crystal  space group  theory  calculated Eg [eV]
orthorhombic Cs2ScGaS4  Fddd  HSE06 hybrid DFT  3.89
tetragonal MgAlBO4  I-4  HSE06 hybrid DFT  6.95